Compound & Symmetry & Functional & Atomic volume [A^3/atom] \\
\hline
Sr$_{3}$Bi$_{2}$V$_{3}$O$_{14}$ & P-1 & r²SCAN & 15 \\